When TiRuIrGa (F-43m) is calculated with r2SCAN, the lowest q = 0 optical phonon frequency ν_opt (minus sign if imaginary) is 196.1 cm⁻¹, the mean linear thermal expansivity at 300 K is 6.926 ×10⁻⁶ K⁻¹, the Grüneisen parameter at 300 K is 1.896, the isobaric heat capacity at 300 K is 93.28 J/(mol K) and the entropy at 298.15 K is 114.92 J/(mol K).